Simulation summary

Formula  Space group  Case  Method  Remark  Result
WAu3  P6_3/mmc, hexagonal  -  r2SCAN meta-GGA  -  wavenumber of the lowest-lying optical phonon at the Brillouin zone centre (negative if imaginary) -42.00 cm-1
antiperovskite Ca3SnO  -  -4.5% strain along the [111] axis, no transverse cell relaxation  GGA-PBEsol  -  wavenumber of the lowest-lying optical phonon at the Brillouin zone centre (negative if imaginary) 115.7 cm-1
MgLa2Al7  P-4m2, tetragonal  -  GGA-PBEsol  -  wavenumber of the lowest-lying optical phonon at the Brillouin zone centre (negative if imaginary) 59.50 cm-1; ρab (phonon-limited, 300 K) 37.53 μΩ-cm; phonon-limited electrical resistivity ρc at 300 K 27.35 μΩ-cm; electron-phonon coupling parameter 0.476; electron mean free path at 300 K 5.173 nm
MnS2  R-3m, rhombohedral  -  vdW-DF-cx  -  wavenumber of the lowest-lying optical phonon at the Brillouin zone centre (negative if imaginary) 250.5 cm-1
ordered Ta0.5Nb0.5As2  Cm, monoclinic  +3% [001] uniaxial strain  GAM  -  wavenumber of the lowest-lying optical phonon at the Brillouin zone centre (negative if imaginary) 109.0 cm-1
Sc3Au2Zn  P4/mmm, tetragonal  -  GGA-PBEsol  -  wavenumber of the lowest-lying optical phonon at the Brillouin zone centre (negative if imaginary) 55.94 cm-1
Ta2Nb2AsN3  Pmm2  -1.6% biaxial strain in the (001) plane  MACE-MPA-0 (machine-learned potential)  doubtful: it relaxed to a cell whose proportions differ from the given one's by over 8%  wavenumber of the lowest-lying optical phonon at the Brillouin zone centre (negative if imaginary) 58.64 cm-1
Ti3Mo  Immm, orthorhombic  -  r2SCAN meta-GGA  -  wavenumber of the lowest-lying optical phonon at the Brillouin zone centre (negative if imaginary) 90.36 cm-1
ZrV4W  F-43m  at 3 GPa  r2SCAN meta-GGA  -  wavenumber of the lowest-lying optical phonon at the Brillouin zone centre (negative if imaginary) 153.8 cm-1
Ca3Hg2P4  C2/m, monoclinic  -  GGA-PBEsol  -  wavenumber of the lowest-lying optical phonon at the Brillouin zone centre (negative if imaginary) 53.30 cm-1
TaPd2  Cmcm, orthorhombic  -0.8% (001) biaxial strain  MACE-MPA-0 (machine-learned potential)  -  wavenumber of the lowest-lying optical phonon at the Brillouin zone centre (negative if imaginary) 39.62 cm-1
PbMgBiH  P4/nmm, tetragonal  same cell size and shape as BaMgBiH  HSE06 hybrid DFT  -  wavenumber of the lowest-lying optical phonon at the Brillouin zone centre (negative if imaginary) -421.2 cm-1
Pd4InGaAl4  C2/m  -1% uniaxial strain along [001]  r2SCAN meta-GGA  -  wavenumber of the lowest-lying optical phonon at the Brillouin zone centre (negative if imaginary) 60.36 cm-1
PbCdSSe  P3m1, trigonal  -  GGA-PBEsol  -  wavenumber of the lowest-lying optical phonon at the Brillouin zone centre (negative if imaginary) 40.69 cm-1; mean clamped-ion dielectric constant 9.628; static refractive index n(0) averaged over directions 3.103
ZrSnS3Te  P3m1, trigonal  -  r²SCAN+D3(BJ)  -  wavenumber of the lowest-lying optical phonon at the Brillouin zone centre (negative if imaginary) 20.94 cm-1
Ba2LaSbO6  Fm-3m  -  PET-OMat-S (machine-learned potential)  -  wavenumber of the lowest-lying optical phonon at the Brillouin zone centre (negative if imaginary) -97.82 cm-1
CoPdCu2N  P4/mmm, tetragonal  -  MACE-MPA-0 (machine-learned potential)  -  wavenumber of the lowest-lying optical phonon at the Brillouin zone centre (negative if imaginary) 70.66 cm-1
RuPtCuAl3  Amm2  -  GGA-PBEsol  -  wavenumber of the lowest-lying optical phonon at the Brillouin zone centre (negative if imaginary) 83.08 cm-1; electron-phonon coupling parameter 0.590; electron mean free path at 300 K 3.816 nm
MoSe3  Imma, orthorhombic  -  HSE06 hybrid DFT  -  wavenumber of the lowest-lying optical phonon at the Brillouin zone centre (negative if imaginary) -93.81 cm-1
CaAc2O4  I4/mmm, tetragonal  -  MACE-MPA-0 (machine-learned potential)  -  wavenumber of the lowest-lying optical phonon at the Brillouin zone centre (negative if imaginary) -127.0 cm-1
TaV5C3  R3  -  GGA-PBEsol  -  wavenumber of the lowest-lying optical phonon at the Brillouin zone centre (negative if imaginary) 176.7 cm-1; ρab (phonon-limited, 300 K) 32.03 μΩ-cm; phonon-limited electrical resistivity ρc at 300 K 27.82 μΩ-cm; electron-phonon coupling parameter 0.153; electron mean free path at 300 K 9.640 nm
Ca3CdO4  Pmmm, orthorhombic  -1% (001) biaxial strain  r²SCAN+D3(BJ)-ATM  -  wavenumber of the lowest-lying optical phonon at the Brillouin zone centre (negative if imaginary) 112.9 cm-1; mean clamped-ion dielectric constant 3.923; static refractive index n(0) averaged over directions 1.981
Cr2Mn  Cmcm, orthorhombic  +1.6% (010) biaxial strain  r2SCAN meta-GGA  -  wavenumber of the lowest-lying optical phonon at the Brillouin zone centre (negative if imaginary) 125.2 cm-1
Sb2ScAlO6  R3m, rhombohedral  -  GGA-PBEsol  -  wavenumber of the lowest-lying optical phonon at the Brillouin zone centre (negative if imaginary) 41.25 cm-1; mean clamped-ion dielectric constant 5.110; static refractive index n(0) averaged over directions 2.260; optical birefringence (extraordinary minus ordinary) -0.112